Computed values

According to r²SCAN+rVV10, Ba2Hf3S8 in C2/m has an ε_static (point-charge screening) of 16.8.